DFT results

Q: What does r2SCAN give for Zr5Al3N in P63/mcm?
A: The second-order elastic constant C11 is 233 GPa, the second-order elastic constant C12 is 74.5 GPa, the second-order elastic constant C13 is 74.5 GPa, the second-order elastic constant C33 is 177 GPa and the second-order elastic constant C44 is 83.4 GPa.

Task: estimate the r2SCAN result for amorphous Co74Zr19Mo7 (remark: a learned potential made the glass).
Answer: mass density 8.44 g cm⁻³